First-principles data

With r2SCAN, we obtain for SrMgPd (Pnma) an imaginary part of the interband dielectric function at 3 eV of 6.9 and an imaginary part of the interband dielectric function at 5 eV of 2.5.

Calculations on CaZrMn4Si4 (P4/mmm) with r2SCAN yield an imaginary part of the interband dielectric function at 3 eV of 13 and an imaginary part of the interband dielectric function at 5 eV of 7.9.

With r2SCAN, we obtain for Hf3CBi (Cmcm) an imaginary part of the interband dielectric function at 0.5 eV of 45, an imaginary part of the interband dielectric function at 0.75 eV of 46, an imaginary part of the interband dielectric function at 1 eV of 34, an imaginary part of the interband dielectric function at 1.25 eV of 25, an imaginary part of the interband dielectric function at 1.5 eV of 20 and an imaginary part of the interband dielectric function at 2 eV of 16.

With r2SCAN, we obtain for V5Mo2Ir (I4/mmm) an imaginary part of the interband dielectric function at 3 eV of 29 and an imaginary part of the interband dielectric function at 5 eV of 10.

With r2SCAN, we obtain for SrNiAlSi2 (I-4m2) an imaginary part of the interband dielectric function at 3 eV of 14 and an imaginary part of the interband dielectric function at 5 eV of 10.

Calculations on Ba2PdAu3Zn4 (P-4m2) with r2SCAN yield an imaginary part of the interband dielectric function at 3 eV of 5.8 and an imaginary part of the interband dielectric function at 5 eV of 5.1.

Calculations on FeCo7 (Cmmm) with r2SCAN yield an imaginary part of the interband dielectric function at 0.5 eV of 56, an imaginary part of the interband dielectric function at 0.75 eV of 37, an imaginary part of the interband dielectric function at 1 eV of 26, an imaginary part of the interband dielectric function at 1.25 eV of 22, an imaginary part of the interband dielectric function at 1.5 eV of 21 and an imaginary part of the interband dielectric function at 2 eV of 22.

Calculations on SrCaCuGeSi2 (Fmmm) with r2SCAN yield an imaginary part of the interband dielectric function at 0.5 eV of 11, an imaginary part of the interband dielectric function at 0.75 eV of 13, an imaginary part of the interband dielectric function at 1 eV of 17, an imaginary part of the interband dielectric function at 1.25 eV of 9.0, an imaginary part of the interband dielectric function at 1.5 eV of 8.5 and an imaginary part of the interband dielectric function at 2 eV of 14.

With r2SCAN, we obtain for Ti6Zn5Al (Cmmm) an imaginary part of the interband dielectric function at 0.5 eV of 41, an imaginary part of the interband dielectric function at 0.75 eV of 31, an imaginary part of the interband dielectric function at 1 eV of 27, an imaginary part of the interband dielectric function at 1.25 eV of 25, an imaginary part of the interband dielectric function at 1.5 eV of 30 and an imaginary part of the interband dielectric function at 2 eV of 22.

Calculations on Ca2Ir2ZnAl (Ibam) with r2SCAN yield an imaginary part of the interband dielectric function at 0.5 eV of 53, an imaginary part of the interband dielectric function at 0.75 eV of 44, an imaginary part of the interband dielectric function at 1 eV of 38, an imaginary part of the interband dielectric function at 1.25 eV of 27, an imaginary part of the interband dielectric function at 1.5 eV of 25 and an imaginary part of the interband dielectric function at 2 eV of 21.

With r2SCAN, we obtain for La5In2Ga (Pbam) an imaginary part of the interband dielectric function at 0.5 eV of 66, an imaginary part of the interband dielectric function at 0.75 eV of 45, an imaginary part of the interband dielectric function at 1 eV of 41, an imaginary part of the interband dielectric function at 1.25 eV of 37, an imaginary part of the interband dielectric function at 1.5 eV of 28 and an imaginary part of the interband dielectric function at 2 eV of 23.

Calculations on La5Ag (P4/mmm) with r2SCAN yield an imaginary part of the interband dielectric function at 3 eV of 8.6 and an imaginary part of the interband dielectric function at 5 eV of 3.4.

With r2SCAN, we obtain for Pt2Ag5Au5 (C2/m) an imaginary part of the interband dielectric function at 3 eV of 8.6 and an imaginary part of the interband dielectric function at 5 eV of 4.7.

With r2SCAN, we obtain for HfNb2Be9 (R-3m) an imaginary part of the interband dielectric function at 3 eV of 18 and an imaginary part of the interband dielectric function at 5 eV of 7.7.

Calculations on Y2C2Te (C2/c) with r2SCAN yield an imaginary part of the interband dielectric function at 0.5 eV of 27, an imaginary part of the interband dielectric function at 0.75 eV of 37, an imaginary part of the interband dielectric function at 1 eV of 24, an imaginary part of the interband dielectric function at 1.25 eV of 10, an imaginary part of the interband dielectric function at 1.5 eV of 7.1 and an imaginary part of the interband dielectric function at 2 eV of 4.3.

With r2SCAN, we obtain for Pd2Pt2Cu (Immm) an imaginary part of the interband dielectric function at 3 eV of 11 and an imaginary part of the interband dielectric function at 5 eV of 4.6.

With r2SCAN, we obtain for Ba2Ni2Ge2N (C2/m) an imaginary part of the interband dielectric function at 0.5 eV of 50, an imaginary part of the interband dielectric function at 0.75 eV of 40, an imaginary part of the interband dielectric function at 1 eV of 27, an imaginary part of the interband dielectric function at 1.25 eV of 17, an imaginary part of the interband dielectric function at 1.5 eV of 12 and an imaginary part of the interband dielectric function at 2 eV of 9.8.

Calculations on Y2RhIr (P4/mmm) with r2SCAN yield an imaginary part of the interband dielectric function at 0.5 eV of 85, an imaginary part of the interband dielectric function at 0.75 eV of 56, an imaginary part of the interband dielectric function at 1 eV of 33, an imaginary part of the interband dielectric function at 1.25 eV of 22, an imaginary part of the interband dielectric function at 1.5 eV of 15 and an imaginary part of the interband dielectric function at 2 eV of 9.0.

Calculations on Sc3Ru3BP2 (P-62m) with r2SCAN yield an imaginary part of the interband dielectric function at 3 eV of 18 and an imaginary part of the interband dielectric function at 5 eV of 10.

Calculations on Mg6Ga8Al (R-3) with r2SCAN yield an imaginary part of the interband dielectric function at 0.5 eV of 196, an imaginary part of the interband dielectric function at 0.75 eV of 123, an imaginary part of the interband dielectric function at 1 eV of 72, an imaginary part of the interband dielectric function at 1.25 eV of 44, an imaginary part of the interband dielectric function at 1.5 eV of 30 and an imaginary part of the interband dielectric function at 2 eV of 16.

Calculations on Sc2Rh4ZnAl (P4/mmm) with r2SCAN yield an imaginary part of the interband dielectric function at 0.5 eV of 66, an imaginary part of the interband dielectric function at 0.75 eV of 30, an imaginary part of the interband dielectric function at 1 eV of 28, an imaginary part of the interband dielectric function at 1.25 eV of 34, an imaginary part of the interband dielectric function at 1.5 eV of 28 and an imaginary part of the interband dielectric function at 2 eV of 16.

Calculations on Sr2MgPd3Ge4 (P-4m2) with r2SCAN yield an imaginary part of the interband dielectric function at 0.5 eV of 68, an imaginary part of the interband dielectric function at 0.75 eV of 39, an imaginary part of the interband dielectric function at 1 eV of 24, an imaginary part of the interband dielectric function at 1.25 eV of 20, an imaginary part of the interband dielectric function at 1.5 eV of 18 and an imaginary part of the interband dielectric function at 2 eV of 9.4.

With r2SCAN, we obtain for GdPd2Al3 (P6/mmm) an imaginary part of the interband dielectric function at 0.5 eV of 78, an imaginary part of the interband dielectric function at 0.75 eV of 26, an imaginary part of the interband dielectric function at 1 eV of 13, an imaginary part of the interband dielectric function at 1.25 eV of 11, an imaginary part of the interband dielectric function at 1.5 eV of 11 and an imaginary part of the interband dielectric function at 2 eV of 12.

Calculations on YTi2Ga2 (I4/mmm) with r2SCAN yield an imaginary part of the interband dielectric function at 3 eV of 12 and an imaginary part of the interband dielectric function at 5 eV of 6.9.

Calculations on Ba2MgIn2Bi4 (C2/m) with r²SCAN+rVV10 yield an imaginary part of the interband dielectric function at 3 eV of 17 and an imaginary part of the interband dielectric function at 5 eV of 6.1.

With r2SCAN, we obtain for Sc3In3TiS8 (R-3m) an imaginary part of the interband dielectric function at 3 eV of 9.1 and an imaginary part of the interband dielectric function at 5 eV of 11.

Calculations on Pt2P (Cmc21) with r2SCAN yield an imaginary part of the interband dielectric function at 0.5 eV of 32, an imaginary part of the interband dielectric function at 0.75 eV of 32, an imaginary part of the interband dielectric function at 1 eV of 35, an imaginary part of the interband dielectric function at 1.25 eV of 35, an imaginary part of the interband dielectric function at 1.5 eV of 33 and an imaginary part of the interband dielectric function at 2 eV of 24.

Calculations on Ti2MnPt (P4/mmm) with r2SCAN yield an imaginary part of the interband dielectric function at 0.5 eV of 18, an imaginary part of the interband dielectric function at 0.75 eV of 15, an imaginary part of the interband dielectric function at 1 eV of 25, an imaginary part of the interband dielectric function at 1.25 eV of 27, an imaginary part of the interband dielectric function at 1.5 eV of 27 and an imaginary part of the interband dielectric function at 2 eV of 27.

With r2SCAN, we obtain for antiperovskite La3SnC an imaginary part of the interband dielectric function at 3 eV of 13 and an imaginary part of the interband dielectric function at 5 eV of 9.6.

With r2SCAN, we obtain for YZr2Cu (P4mm) an imaginary part of the interband dielectric function at 3 eV of 11 and an imaginary part of the interband dielectric function at 5 eV of 7.4.

Calculations on Ag2Ga2Al3 (P-1) with r2SCAN yield an imaginary part of the interband dielectric function at 3 eV of 12 and an imaginary part of the interband dielectric function at 5 eV of 2.3.

With r2SCAN, we obtain for Y6Rh5Pt (Cmmm) an imaginary part of the interband dielectric function at 0.5 eV of 95, an imaginary part of the interband dielectric function at 0.75 eV of 41, an imaginary part of the interband dielectric function at 1 eV of 28, an imaginary part of the interband dielectric function at 1.25 eV of 21, an imaginary part of the interband dielectric function at 1.5 eV of 16 and an imaginary part of the interband dielectric function at 2 eV of 8.6.